Computed values

DFT-PBEsol predicts that the neutral aluminum self-interstitial in tetragonal intermetallic BaAuAl6 (space group No. 123) (periodic cell with 32 atoms) has an average DOS within approximately ±0.4 eV of the Fermi level of 0.278 states/eV per atom.
DFT (r2SCAN) predicts that cubic intermetallic HfFe4Ag (space group No. 216) has a formation enthalpy of 0.0 eV per atom.
hybrid DFT (HSE06) predicts that orthorhombic GaAl2As3 (gallium aluminum arsenide) (space group No. 44) (under 4 GPa pressure) has a theoretical lowest direct band-gap energy E_dir of 2.407 eV.
r2SCAN with spin–orbit coupling gives rhombohedral BiAuSeS (space group No. 160) (remark: The undoped crystal's own electrons and holes change the coefficient by 10 μV/K or more up to 10¹⁹ per cm³ at 600 K and up to 10²⁰ at 900 K, and the second set's often at heavier doping and lower temperature too. Those values, of which some even have their sign reversed, hang on the gap, and on giving electrons and holes the same relaxation time. r2SCAN usually makes a gap too narrow. HSE06 gives these bands a gap of 0.71 eV) a ratio of electrical conductivity to relaxation time at 300 K without doping of 0.0020 ×10¹⁸ per Ω m s, a ratio of electrical conductivity to relaxation time at 600 K without doping of 0.24 ×10¹⁸ per Ω m s and a ratio of electrical conductivity to relaxation time at 900 K without doping of 1.4 ×10¹⁸ per Ω m s.
DFT (r2SCAN) predicts that orthorhombic SnSi3O8 (space group No. 65) (fixed GeSi3O8 cell) has a mean nearest-neighbour (NN) spacing of 1.767 Å and a mean Sn-site bond distance (CN = 6) of 1.954 Å.
r2SCAN+U predicts that orthorhombic ZnNiTiO4 (zinc nickel titanium oxide) (space group No. 74) has an energy above the ground-state hull of 18 meV/atom and a ρ of 5.28 g/cm³.
r2SCAN with spin–orbit coupling predicts that electrons in the conduction band of tetragonal Zr3Ni4Bi2Sb2 (zirconium nickel bismuth antimonide) (space group No. 121) (remark: The undoped crystal's own electrons and holes change the coefficient by 10 μV/K or more up to 10¹⁸ per cm³ at 600 K and up to 10¹⁹ at 900 K, and the second set's often at heavier doping and lower temperature too. Those values hang on the gap, and on giving electrons and holes the same relaxation time. HSE06 gives these bands a gap of 0.59 eV) has a Seebeck coefficient S at T = 600 K and doping concentration 1e+18 cm⁻³ of -411 μV K⁻¹, a Seebeck coefficient S at T = 600 K and doping concentration 1e+19 cm⁻³ of -457 μV K⁻¹, a Seebeck coefficient S at T = 600 K and doping concentration 1e+20 cm⁻³ of -271 μV K⁻¹ and a Seebeck coefficient S at T = 600 K and doping concentration 1e+21 cm⁻³ of -112 μV K⁻¹.
r2SCAN with spin–orbit coupling gives electrons in CaPb2UO6 (space group P21/c) (remark: The undoped crystal's own electrons and holes change the coefficient by 10 μV/K or more up to 10¹⁸ per cm³ at 900 K, and the second set's often at heavier doping and lower temperature too. Those values hang on the gap, and on giving electrons and holes the same relaxation time. r2SCAN usually makes a gap too narrow. HSE06 gives these bands a gap of 3.03 eV; The electrons are so heavy that they may hop rather than move in bands, which the calculation assumes) a Seebeck coefficient S at T = 600 K and doping concentration 1e+18 cm⁻³ of -821 μV K⁻¹, a Seebeck coefficient S at T = 600 K and doping concentration 1e+19 cm⁻³ of -622 μV K⁻¹, a Seebeck coefficient S at T = 600 K and doping concentration 1e+20 cm⁻³ of -424 μV K⁻¹ and a Seebeck coefficient S at T = 600 K and doping concentration 1e+21 cm⁻³ of -221 μV K⁻¹.
DFT-PBEsol gives monoclinic MgPb2HgTe4 (magnesium lead mercury telluride) (space group No. 6) an electron band mass of 0.15 mₑ.
r2SCAN with spin–orbit coupling gives orthorhombic Cs2Li3GaSe4 (cesium lithium gallium selenide) (space group No. 72) a valence-band spin splitting of 0.00 meV, a VB spin-splitting coefficient α of 0.00 eV Å, a conduction band spin-splitting energy of 0.00 meV and a spin-splitting parameter α of the conduction band of 0.00 eV Å.
the study of doping limits (r2SCAN+rVV10, against HSE06's band edges) predicts that orthorhombic Cd3Se2S (space group No. 36) has an n-type Fermi-level pinning position below the conduction band edge of -0.82 eV and a p-type doping limit above the VBM of -0.17 eV.
DFT (r2SCAN) predicts that tetragonal HfMn2Si2 (hafnium manganese silicide) (space group No. 139) has an unscreened Drude plasma energy of 4.30 eV, a minimum Drude plasma frequency over polarization directions of 3.82 eV, a lowest-energy plasmon of 19.13 eV, a fraction of incident sunlight absorbed by an opaque specimen of 45 %, a fraction of daylight transmitted by a 10-nm-thick film of 26 % and a hyperbolic window width of 0.00 eV.
r2SCAN+U predicts that monoclinic CrSbO5 (space group No. 15) (absolute temperature 300 K) has a κL of 9.5 W m⁻¹ K⁻¹, an isotopically pure lattice thermal conductivity of 9.5 W m⁻¹ K⁻¹, a lattice thermal conductivity at a crystallite size of 100 nm of 6.1 W m⁻¹ K⁻¹, a lattice thermal diffusivity (D_lat) of 4.4 mm²/s, a volumetric heat capacity at constant volume of 2.16 MJ/(m³ K) and a heat-capacity-weighted anharmonic phonon linewidth as a percentage of frequency of 1.7.
HSE06+D3(BJ) predicts that trigonal V3Se2Te4 (space group No. 156) (fixed Mo3Se2Te4 cell) has a theoretical E_gap of 0.0 eV.
DFT (LDA) gives monoclinic Cs2Na3LiSbAs (space group No. 6) an electron band mass of 0.12 mₑ.
hybrid DFT (HSE06) predicts that monoclinic K3Ag(SCN)4 (space group No. 14) has a theoretical E_gap of 4.8 eV.
RPA@r2SCAN gives hexagonal TiPtGe (titanium platinum germanide) (space group No. 187) a formation enthalpy of -0.8 eV per atom.
r2SCAN+rVV10 gives Cs4TlBr5 (space group I4) an occupied Br 4p band centre relative to the VBM of -0.99 eV.
DFT (r2SCAN) gives orthorhombic Sr3Ag4Ge4 (strontium silver germanide) (space group No. 71) an ωp of 4.01 eV, an rms Fermi velocity ⟨v_F²⟩^(1/2) of 6.11 ×10⁵ m/s, a product of resistivity and mean free path of 19.3 ×10⁻¹⁶ Ω m², a minimum unscreened plasma frequency of 3.83 eV, a maximum plasma frequency of 4.22 eV and a resistivity scaling figure of merit ρλ for the best axis of 17.6 ×10⁻¹⁶ Ω m².
G0W0+BSE predicts that orthorhombic C4H16Cl6N2Pt (space group No. 71) (uniaxial strain ε = -2.4% along [100]) has an EX (lowest bright state) of 4.097 eV.
DFT (r2SCAN) predicts that rhombohedral Sc4Hf3TiN8 (scandium hafnium titanium nitride) (space group No. 166) has a fraction of daylight transmitted by a 10-nm-thick film of 87 %, a hyperbolic window width of 0.00 eV and an avg. Im ε_inter for λ from 800 to 2500 nm of 5.5.
DFT (r2SCAN) predicts that tetragonal CaRh2Ge2 (calcium rhodium germanide) (space group No. 139) has a pressure coefficient of the highest-frequency mode of 3.4 cm-1/GPa, a −∂ln ν/∂ln V for the topmost phonon mode of 1.43, a lowest mode Grüneisen parameter γi, excluding modes below 50 cm-1 of 0.8 and a K0 of 113 GPa.
DFT (r2SCAN) predicts that trigonal intermetallic TaNb2Fe8Al (space group No. 156) has a shear modulus of 88.7 GPa, a Young's modulus of elasticity of 226 GPa, a Poisson's ratio ν of 0.27, a ρ of 8.73 g/cm³, a bulk modulus of 167 GPa and an AU of 0.16.
DFT (r2SCAN) predicts that hexagonal MgCo6P4 (magnesium cobalt phosphide) (space group No. 187) has a lightness (L*) of 76, a CIELAB red-green coordinate a* of 1, a color parameter b* of 6 and a C* of 6.
DFT (r2SCAN) predicts that a titanium-for-indium substitution in Bi2Te3-type In2Te3 (1-in-14 replacement) has an average DOS within approximately ±0.4 eV of the Fermi level of 0.270 states/eV per atom.
MS-B86bl predicts that a neutral Ba vacancy in BaMg2AgGa (space group I4mm) (25-atom cell, from the pure elements) (remark: doubtful: it includes the strain energy of another functional's geometry) has an E_form of 2.7 eV.
r2SCAN+rVV10 gives Ce2OBr3 (space group C2/m) a shortest Ce–O distance of 2.37 Å and a shortest Ce–Br distance of 2.97 Å.
r2SCAN+rVV10 shifted to the HSE06 gap predicts that tetragonal Na2BeGeTe4 (space group No. 82) has a theoretical offset of the absorption onset above the band gap of 0.78 eV, a photon energy at which the direct absorption coefficient reaches 10 μm⁻¹ of 2.58 eV, an α at 589 nm (direct transitions only) of 0.13 per μm and an ideal solar cell efficiency for a 0.5 μm thick absorber with direct absorption only of 11.0 %.
hybrid DFT (HSE06) gives C3H3NO2S2 (space group P21/c) a theoretical E_gap of 3.1 eV.
r2SCAN with HSE06 band edges gives a zinc vacancy defect in trigonal BaZnO2 (barium zinc oxide) (space group No. 152) (remark: further charges may be stable) a zero-phonon transition energy for electron capture by the q = -1 defect of 2.53 eV, an E_rel (e⁻ capture at q = -1) of 0.83 eV, an average phonon energy ⟨ħω⟩ for electron trapping at a defect of charge -1 of 45 meV, a lower limit of the Huang-Rhys parameter for electron capture at q = -1 of 18.4, a classical barrier height Eb for radiationless electron capture at defect charge -1 of 0.87 eV and a luminescence peak if a centre of charge -1 captures an electron radiatively of 1.70 eV.
r2SCAN with HSE06 band edges gives an aluminum-for-zirconium substitution in cubic Ba2ZrTiO6 (barium zirconium titanium oxide) (space group No. 225) (defect formation energy minimized over growth conditions) a formation energy at the VBM for charge state -1 of 2.64 eV.
r2SCAN+rVV10 with HSE06 band edges predicts that GaSe/MoSi2N4 bilayer (remark: this method failed a lab check: barrier for holes) has a valence band step from GaSe to MoSi2N4 of 0.334 eV.